Simulation summary

At the DFT-r2SCAN level, BaCuAs2 in Fmm2, no. 42 shows an absorptive part ε2 of the interband dielectric function averaged from 800 to 2500 nm of 11.
According to DFT-r2SCAN, MAX-phase Hf2GeC has an absorptive part ε2 of the interband dielectric function averaged from 800 to 2500 nm of 20.
At the r2SCAN+rVV10 level, La5IrS4 in I4/m shows an absorptive part ε2 of the interband dielectric function averaged from 800 to 2500 nm of 18.
At the DFT-r2SCAN level, Fe5IrSi2 in P-4m2, no. 115 shows an absorptive part ε2 of the interband dielectric function averaged from 800 to 2500 nm of 24.
At the DFT-r2SCAN level, Sc2Zn2Ge3 in C2/m, no. 12 shows an absorptive part ε2 of the interband dielectric function averaged from 800 to 2500 nm of 26.
According to DFT-r2SCAN, CeOsSi in P4/nmm, no. 129 has an absorptive part ε2 of the interband dielectric function averaged from 800 to 2500 nm of 31.
At the DFT-r2SCAN level, HfAu8 in I4/mmm, no. 139 shows an absorptive part ε2 of the interband dielectric function averaged from 800 to 2500 nm of 49.
At the DFT-r2SCAN level, Ti3NbFe4 in P4/mmm shows an absorptive part ε2 of the interband dielectric function averaged from 800 to 2500 nm of 30.
According to DFT-r2SCAN, Pt8Cu2In in C2/m, no. 12 has an absorptive part ε2 of the interband dielectric function averaged from 800 to 2500 nm of 67.
According to r2SCAN+rVV10, Ba2LaIn2Bi4 in C2/m, no. 12 has an absorptive part ε2 of the interband dielectric function averaged from 800 to 2500 nm of 12.
At the DFT-r2SCAN level, Sc4Ni3Pt2 in C2/m shows an absorptive part ε2 of the interband dielectric function averaged from 800 to 2500 nm of 34.
At the DFT-r2SCAN level, NiPdZnGa in P4mm, no. 99 shows an absorptive part ε2 of the interband dielectric function averaged from 800 to 2500 nm of 16.
At the DFT-r2SCAN level, Ru2ZrGa in P4/mmm, no. 123 shows an absorptive part ε2 of the interband dielectric function averaged from 800 to 2500 nm of 14.
According to DFT-r2SCAN, LaRh2GaAs in P4/nmm, no. 129 has an absorptive part ε2 of the interband dielectric function averaged from 800 to 2500 nm of 26.
According to r2SCAN+rVV10, La4Sb2N in I4/mmm has an absorptive part ε2 of the interband dielectric function averaged from 800 to 2500 nm of 15.
At the DFT-r2SCAN level, Mg4Pd15Te in P4/mmm, no. 123 shows an absorptive part ε2 of the interband dielectric function averaged from 800 to 2500 nm of 46.